Calculated properties

Crystal  Symmetry  Theory  Energy width ΔE of the transparent range above the lowest plasmon resonance [eV]  Width of the energy window where the principal components of Re ε differ in sign [eV]  Chroma √(a*² + b*²)  Color coordinate L*  Redness (a*)  Yellowness (b*)
Ba2ScO4  I4/mmm  DFT-r2SCAN  3.36  0.43  36  35  35  10